Computed values

Calculations on the cadmium uranium molybdenum oxide CdUMoO₆ (space group P4₂nm) with r2SCAN+U yield a U spin moment magnitude (with SOC) of 0.17 μ_B, a Mo spin moment magnitude (with SOC) of 1.06 μ_B and a net spin magnetic moment including spin–orbit interaction of 1.98 μB per formula unit.
Calculations on Cu2PtRuO5 (space group Pm) with DFT (r2SCAN) yield an E_form of -0.8 eV per atom.
With DFT (r2SCAN), we obtain for Cu3FeS4 (space group I-42m) a V/N of 18 A^3/atom.
Calculations on intermetallic TaRu₃ (space group Pm-3m) with G0W0 from r2SCAN yield a G0W0 electron lifetime at 2 eV of 8.5 fs, an electron λ_inel (2 eV, G₀W₀) of 3.2 nm, an electron λ_inel (5 eV, G₀W₀) of 1.4 nm, an inelastic lifetime τ of 2 eV holes in the G0W0 approximation of 3.8 fs and a hole IMFP at 2 eV (G0W0) of 1.7 nm.